First-principles data

[GGA-PBEsol] Cr2Ru2N (P4/mmm) (remark: doubtful): unit-cell volume = 56.05 Å³, number of formula units Z = 1
[r²SCAN] Cd3SiAs2S2 (P-4m2): volume of the unit cell = 197.6 Å³, number of atoms in the cell = 8, volume per atom = 24.70 Å³
[rVV10] Ga2B2N3P (Pmm2): volume of the conventional unit cell = 112.2 Å³, number of formula units Z = 1
[MACE-MPA-0 (machine-learned potential)] ZnSiO3 (P-1): unit cell volume (10 atoms) = 130.2 Å³, volume per atom = 13.02 Å³
[r2SCAN+rVV10] NaCaNpBr6 (P-31c): unit cell volume = 593.1 Å³, number of atoms in the cell = 18, volume per atom = 32.95 Å³
[r2SCAN+rVV10] La2Yb2Te5 (Pmc2_1): conventional cell volume = 2349 Å³, number of atoms in the cell = 72
[r2SCAN+rVV10] HgCd2BeTe4 (P3): cell volume (Z = 8) = 2012 Å³, volume per atom = 31.43 Å³
[GGA-PBEsol] Rb2S (P4_2/mnm): volume of the unit cell (Z = 2) = 274.8 Å³, volume per atom = 45.80 Å³
[r²SCAN] Ga3AlAs2Sb2 (Pmm2): volume of the unit cell = 206.5 Å³, number of formula units Z = 1
[PET-OMAD-S (machine-learned potential)] WAu3 (Pmmm): unit-cell volume = 65.76 Å³, number of formula units Z = 1, volume per atom = 16.44 Å³
[r²SCAN] NiTiO3 (Imm2): cell volume V = 104.1 Å³, number of formula units Z = 2
[r²SCAN] YPtSb (F-43m): unit cell volume = 285.5 Å³, number of atoms in the cell = 12
[MS1] ScAlN2 (C2/m): volume of the conventional unit cell (16 atoms) = 187.4 Å³
[SG4] Ti2W3 (R-3m): unit-cell volume (hexagonal axes, 15 atoms) = 235.1 Å³
[r²SCAN] SrSb2Te4 (Cmcm): volume of the conventional unit cell = 971.0 Å³, number of formula units Z = 4, volume per atom = 34.68 Å³
[r2SCAN+rVV10] Ni2O(SO4)2·9H2O (P1): volume of the conventional unit cell (40 atoms) = 334.0 Å³